First-principles data

| Crystal | Symmetry | Functional | Result |
|---|---|---|---|
| Cd2Ga2O5 | P-3m1 | rev-vdW-DF2 | cell volume (Z = 1) 106.8 Å³ |
| delta3-molybdenum mononitride | - | DFT (PBEsol) | cell volume (16 atoms) 157.4 Å³; volume per atom 9.838 Å³ |
| CdMnI4 | C2/m | r2SCAN+U+rVV10 | cell volume (12 atoms) 419.6 Å³ |
| BiRuO$_3$ | R3c, No. 161 | SevenNet-l3i5 (machine-learned potential) | cell volume (hexagonal axes) 384.2 Å³; number of atoms in the cell 30; volume per atom 12.81 Å³ |